Computed values

| crystal | symmetry | system | theory | remark | result | expt. |
|---|---|---|---|---|---|---|
| SrBa2O3 | No. 12 | C2-ordered | DFT (PBEsol) | - | volume 19.4 Å³/atom | - |
| Mo2NbC2 | No. 166 | - | PBEsol+DMFT | - | largest lasting moment of a d shell in the paramagnet 0.127 μB; largest instantaneous moment of a d shell 1.755 μB; mass enhancement of the quasiparticles 1.106 | - |
| Cu(OH)F | P21/c | - | r2SCAN+rVV10 shifted to the HSE06 gap | - | refractive index at 589 nm (at 4° from a) 1.64; refractive index at 589 nm (along b) 1.73; refractive index at 589 nm (nearly perpendicular to the ab plane) 1.74 | - |
| AuOs2Y3 | No. 123 | - | PET-OMat-S (machine-learned potential) | - | shear modulus (Hill average) 40.51 GPa; Young's modulus (Hill average) 107.2 GPa; elastic constant C11 177.4 GPa; elastic constant C12 64.09 GPa; elastic constant C13 73.18 GPa; elastic constant C33 137.7 GPa | - |
| CdZn3O4 | P3m1 | - | r2SCAN shifted to the HSE06 gap | - | refractive index at long wavelengths 2.08; electronic permittivity 4.33; refractive index at 589 nm 2.28; birefringence at long wavelengths 0.066; birefringence at 589 nm 0.276; onset of direct absorption at 1 per μm 1.71 eV | - |
| Ag9InSn2 | P-6m2 | +3% biaxial strain in the (0001) plane | rev-vdW-DF2 | - | density of states within about 0.4 eV of the Fermi level 0.316 states/eV per atom | - |
| Al7ZnAg4 | No. 164 | - | r2SCAN meta-GGA | - | formation energy -0.01 eV/atom | - |
| Dy2OS2 | Pnma | at 300 K | r2SCAN meta-GGA | - | lattice thermal conductivity within one 100 nm grain (a) 1.2 W/(m K); lattice thermal conductivity within one 100 nm grain (b) 5.1 W/(m K); lattice thermal conductivity within one 100 nm grain (c) 2.1 W/(m K) | - |
| (311)-oriented barium tetrafluoroborate surface | No. 70 | - | r2SCAN meta-GGA | - | surface energy 0.20 J/m2 | - |
| Sc4GeSiC | No. 63 | - | r2SCAN meta-GGA | - | elastic constant (C44) 50.9 GPa; elastic constant (C55) 103 GPa; elastic constant (C66) 50.9 GPa | - |
| CaGeF6 | Fm-3m | - | DFT (PBEsol) | - | lowest optical phonon at the zone centre (negative if imaginary) -28.06 cm⁻¹; mean electronic relative permittivity 1.928; long-wavelength refractive index (mean over directions) 1.389; birefringence (extraordinary less ordinary index) 0.000 | - |
| Ca2SiSe4 | Ama2 | - | r2SCAN+rVV10 | - | isochoric specific heat at 298 K 0.381 J/(g K) | - |
| LuBaP2O8 | No. 164 | +2% biaxial strain parallel to (0001), zero out-of-plane strain | optB86b-vdW | - | density of states within about 0.4 eV of the Fermi level 0.817 states/eV per atom | - |
| Ba2Au2Sn | Immm | +3% biaxial strain in the (100) plane, other dimensions held | LDA (VWN) | - | density of states within about 0.2 eV of the Fermi level 0.393 states/eV per atom | - |
| WY6O12 | No. 148 | - | r2SCAN meta-GGA | - | mean linear thermal expansion at 300 K 8.1 ppm/K; mean linear thermal expansion from 300 to 1000 K 9.3 ppm/K; fully quasi harmonic thermal expansion at 300 K 8.5 ppm/K; mean Gruneisen parameter at 300 K 1.54; thermal pressure at 300 K 3.7 MPa/K; zero point swelling 0.65 % of volume | - |
| SiSn | P-6m2 | - | M06-SX | - | theoretical smallest direct gap 0.704 eV | - |
| PtCoMnNb | No. 47 | - | r2SCAN meta-GGA | - | nearest neighbours (Mn–Pt) 2.66 Å; nearest neighbours (Nb–Co) 2.66 Å | - |
| Pd2CuTe4 | No. 12 | - | r2SCAN meta-GGA | - | states at Fermi level with spin-orbit coupling 0.60 per eV per atom | - |
| MgBi2Te4 | No. 166 | - | HSE06 hybrid DFT | - | theoretical band gap 1.18 eV | - |
| Co2GaAl | P4/mmm | Al and Ga on each other's sites, charge: 0 | r2SCAN meta-GGA | - | energy to exchange two nearby atoms 0.00 eV | - |
| Zn2GeSiN4 | No. 82 | hydrogen interstitial, growth conditions giving the lowest defect formation energy | r2SCAN with HSE06 band edges | - | formation energy with Fermi level at valence band top (charge +1) -0.48 eV; formation energy with Fermi level at valence band top (charge -1) 6.12 eV | - |
| strontium titanium oxide | No. 167 | titanium self-interstitial | r2SCAN with HSE06 band edges | further charges may be stable; By its imaginary polar vibration the perfect crystal would distort at 0 K, and these numbers are for the undistorted form | unpaired electrons (charge +4) 0.00; unpaired electrons (charge +3) 1 | - |
| perovskite calcium titanium oxide | No. 62 | - | HSE06, of the electrons alone, at long wavelengths | - | refractive index 2.244; birefringence 0.008 | refractive index = 2.34 (perovskite, mean index), size of the birefringence = 0.002 (perovskite, orthorhombic, single crystal, at 589 nm) |
| Bi2Si3O9 | P63/m | Al on Si's site | r2SCAN with HSE06 band edges | further charges may be stable | emission width at 300 K (electron capture at charge 0) 0.71 eV | - |
| GeSiO4 | No. 109 | uniaxial strain ε = -1% along [110] | G0W0+BSE | - | refractive index at 589 nm with excitons 1.900 | - |
| ZnAl2Te2Se2 | P1 | - | r2SCAN+rVV10 | - | mean on site force constant (Zn) 88 N/m; mean on site force constant (Al) 154 N/m; mean on site force constant (Te) 124 N/m; mean on site force constant (Se) 128 N/m | - |
| OsNa2O5 | No. 9 | - | r2SCAN meta-GGA | - | nearest neighbours (Os–O) 1.75 Å; nearest neighbours (Na–O) 2.27 Å | - |
| pyrochroite Mn(OH)2 | P-3m1 | - | HSE06 hybrid DFT | - | sizes of the largest moments within atomic spheres (Mn) 4.30 μB | ordered moment = 4.9 μB (trigonal, for Mn, 4.2 K) |
| Nb7Ba8O24 | No. 156 | - | HSE06 hybrid DFT | - | theoretical gap of one spin 1.06 eV | - |
| Au2Ag2Pd5 | No. 2 | - | r2SCAN meta-GGA | - | theoretical band gap with spin-orbit coupling 0.00 eV | - |
| Mn3KCs2Cl9 | No. 160 | - | r2SCAN+U+rVV10 | - | field gradient Vzz (K) 0.29 ×10²¹ V/m²; field gradient's asymmetry (K) 0.00; quadrupole coupling size (K) 0.416 MHz; highest NQR line (K) 0.208 MHz | - |
| MoNi3 on InGaP2(001) | - | - | r2SCAN with HSE06 band edges | this method failed its lab check | electron barrier 1.01 eV; hole barrier 0.72 eV | - |